DFT results

crystal	space group	case	theory	result	measured
InBr3	C2/m	-	r²SCAN+rVV10	ρ_calc 4.76 g cm⁻³; energy relative to the most stable decomposition products -202 meV/atom; cohesion energy 2.78 eV/atom	density 4.74 g/cm³ (298 K), cohesive energy 2.59 eV per atom (heats of formation)
CsK2As7	Cc	-	DFT-r2SCAN	ρ_calc 3.56 g cm⁻³	-
MgCr2Te4	Fd-3m	-	DFT-PBE	ρ_calc 5.38 g cm⁻³; energy relative to the most stable decomposition products 25 meV/atom; cohesion energy 3.14 eV/atom	-
CoSbS (cobalt antimony sulfide)	P2_13	treated as non-magnetic	DFT-r2SCAN	ρ_calc 7.12 g cm⁻³; cohesion energy 3.76 eV/atom	CoSbS (ullmannite type, P213): density 7.08 g/cm³ (298 K, high-pressure modification, X-ray density)